{"compound": "Ti6PdGe", "space_group": "Pm-3, cubic", "method": "r2SCAN", "average volume per atom [Å³/atom]": 16.0}
{"compound": "Rb3PrBi2S6", "space_group": "C2/m", "method": "r²SCAN+rVV10", "average volume per atom [Å³/atom]": 28.8}
{"compound": "Ba3La2Ti2Nb2O15", "space_group": "P-3m1, trigonal", "method": "r2SCAN", "average volume per atom [Å³/atom]": 13.4}
{"compound": "LiMnRhO4", "space_group": "P3121", "method": "r²SCAN+U", "average volume per atom [Å³/atom]": 10.3}
{"compound": "CdMg2S2Se", "space_group": "R3m", "method": "r2SCAN", "average volume per atom [Å³/atom]": 24.7}
{"compound": "Ta6GaSb", "space_group": "Pm-3", "method": "r2SCAN", "average volume per atom [Å³/atom]": 17.8}
{"compound": "La2MnNi3Ge4", "space_group": "P-4m2, tetragonal", "method": "r2SCAN", "average volume per atom [Å³/atom]": 17.7}
{"compound": "Ca3N2", "space_group": "I4/m, tetragonal", "method": "r2SCAN", "average volume per atom [Å³/atom]": 23.7}
{"compound": "Cd3Hg3SSe5", "space_group": "P3m1, trigonal", "method": "PET-OMat-S+D3(BJ) (machine-learned potential)", "average volume per atom [Å³/atom]": 28.5}
{"compound": "VPd2Au", "space_group": "Fmmm, orthorhombic", "method": "PBEsol", "average volume per atom [Å³/atom]": 14.7}
{"compound": "Pd2AgGa2", "space_group": "P-3m1, trigonal", "method": "r²SCAN-L", "average volume per atom [Å³/atom]": 17.4}
{"compound": "ordered Sn0.875Si0.125", "space_group": "R3m, rhombohedral", "method": "r2SCAN", "average volume per atom [Å³/atom]": 33.3}
{"compound": "Cs4NpPu3Se8", "space_group": "R-3m", "method": "r²SCAN+rVV10", "average volume per atom [Å³/atom]": 33.7}
{"compound": "NbNiCu", "space_group": "P6/mmm, hexagonal", "method": "r2SCAN", "average volume per atom [Å³/atom]": 13.2}
{"compound": "Fe2Co", "space_group": "C2/m, monoclinic", "method": "r2SCAN", "average volume per atom [Å³/atom]": 11.5}
{"compound": "CoPd3Au2Sn8", "space_group": "Pm, monoclinic", "method": "PBEsol", "average volume per atom [Å³/atom]": 20.9}